Simulation summary

orthorhombic Ag2SiSe3 (Cmc2_1), (100)-oriented surface, slab thickness = 12.0 Å by HSE06 -> mean distance to the closest neighbouring atom 2.374 Å, z_max − z_min of the slab's atomic positions 10.09 Å, smallest interatomic separation 2.223 Å
trigonal Al2B2P3As (P3m1), sheared by +3% between the [0001] and [11-20] axes by r²SCAN -> mean distance to the closest neighbouring atom 2.124 Å, smallest first-neighbour distance of boron 1.985 Å, longest B–neighbour distance in the first coordination sphere 2.155 Å
tetragonal Ti3Co2 (P4/mmm), (110)-oriented surface, slab thickness = 4.2 Å by r²SCAN (remark: doubtful) -> mean distance to the closest neighbouring atom 2.399 Å, z_max − z_min of the slab's atomic positions 2.177 Å, smallest interatomic separation 2.333 Å
monoclinic HgIrCl6 (C2), nanosheet, layer count 2 by r²SCAN+D3(BJ) -> mean distance to the closest neighbouring atom 2.366 Å, height difference Δz between the highest and lowest atoms 8.310 Å, mean interlayer distance 5.577 Å
tetragonal OsO2 (P4_2/mnm), sheared by +1.8% between the [110] and [001] axes by r²SCAN -> mean distance to the closest neighbouring atom 1.946 Å, smallest first-neighbour distance of osmium 1.946 Å, longest Os–neighbour distance in the first coordination sphere 2.011 Å
rhombohedral MgCN2 (R-3m), +2% equibiaxial strain in (0001), other strain components zero by r²SCAN -> mean distance to the closest neighbouring atom 1.477 Å, smallest first-neighbour distance of carbon 1.226 Å, longest C–neighbour distance in the first coordination sphere 1.226 Å
cubic CuGa7 (Fm-3m), at the lattice parameters of AgGa7 by PBEsol -> mean distance to the closest neighbouring atom 2.909 Å, mean distance between the copper site and the 12 closest atoms 2.909 Å
hexagonal Fe3In (P6_3/mmc), ↑↑↓ spin order by PBEsol -> mean distance to the closest neighbouring atom 2.485 Å
Ruddlesden-Popper Sr2TiO4 (I4/mmm), (100)-oriented surface, slab thickness = 5.8 Å by HSE06 -> mean distance to the closest neighbouring atom 2.084 Å, z_max − z_min of the slab's atomic positions 4.040 Å, smallest interatomic separation 1.854 Å
cubic Y6InBiO2 (Fm-3m), ε = +1% along [110], all other strain components zero by r²SCAN -> mean distance to the closest neighbouring atom 2.596 Å, smallest first-neighbour distance of indium 3.385 Å, longest In–neighbour distance in the first coordination sphere 3.418 Å
tetragonal CaV2O6 (P4/mmm), at the lattice parameters of CaTa2O6 by HSE06 -> mean distance to the closest neighbouring atom 2.026 Å, mean distance between the vanadium site and the 6 closest atoms 1.965 Å
Hf4CuZn3 (P4/mmm), (110) surface, 11.4 Å film by r²SCAN -> mean distance to the closest neighbouring atom 2.788 Å, z_max − z_min of the slab's atomic positions 9.353 Å, smallest interatomic separation 2.650 Å